DFT results

Q: What does DFT (PBEsol) give for CrNi3S4 (chromium nickel sulfide) [P-43m]?
A: The unit cell volume is 134.8 Å³ and the number of atoms in the cell is 8.

Task: estimate the r2SCAN meta-GGA result for As1 Fe2 P1 Te2 [P-1].
Answer: unit cell volume 207.1 Å³ and number of formula units Z 2

Q: What does PET-MAD-S 1.6 (machine-learned potential) give for ordered In0.8Al0.2N [R3m]?
A: The unit cell volume (hexagonal axes, 30 atoms) is 435.7 Å³.

Task: estimate the r2SCAN meta-GGA result for Zr2CrAu [Fm-3m] (remark: doubtful: a missing or small moment may come from starting with too little spin, or none).
Answer: cell volume 293.0 Å³ and number of formula units Z 4

Task: estimate the r2SCAN meta-GGA result for As3 Cu2 P1 Si2 [Pmn21].
Answer: cell volume V 312.5 Å³, number of formula units Z 2 and volume per atom 19.53 Å³

Task: estimate the PBE+D3(BJ) result for Ga2 Se1 Te1 [P63mc].
Answer: volume of the unit cell 218.3 Å³, number of formula units Z 2 and volume per atom 27.28 Å³

Q: What does r2SCAN meta-GGA give for the Ca-Pd compound Ca9Pd [Cmcm]?
A: The cell volume (Z = 4) is 1541 Å³.

Task: estimate the Stillinger-Weber (force field) result for ordered ZnSe0.25S0.75 [P-43m].
Answer: unit cell volume (8 atoms) 166.5 Å³

Q: What does r2SCAN meta-GGA give for the Sr-Pd-Zn compound Sr3Pd2Zn3 [Cmcm]?
A: The volume of the conventional unit cell (32 atoms) is 796.8 Å³.

Q: What does r2SCAN+SOC give for Al2 B1 In2 Sb5 [Imm2]?
A: The unit cell volume (Z = 2) is 579.5 Å³.

Task: estimate the r2SCAN meta-GGA result for Hf2Zr2C3O [R-3m].
Answer: unit cell volume (hexagonal axes, Z = 3) 301.9 Å³

Q: What does MACE-MPA-0 (machine-learned potential) give for AgAlB4 (silver aluminum boride) [P6/mmm]?
A: The conventional cell volume (Z = 1) is 54.08 Å³.

Task: estimate the r2SCAN+rVV10 result for fluorite-type PtGa2 [Fm-3m].
Answer: unit-cell volume (Z = 4) 206.8 Å³ and volume per atom 17.23 Å³

Q: What does r2SCAN meta-GGA give for Ca2Si3O8 [C2/m]?
A: The conventional cell volume (Z = 2) is 269.8 Å³.

Task: estimate the PET-OMat-S (machine-learned potential) result for CdAlInS4 (cadmium aluminum indium sulfide) [I-4].
Answer: volume of the unit cell 363.4 Å³, number of atoms in the cell 14 and volume per atom 25.96 Å³

Q: What does r2SCAN meta-GGA give for Mg2ZnGa2 [Amm2]?
A: The unit cell volume (10 atoms) is 178.5 Å³ and the volume per atom is 17.85 Å³.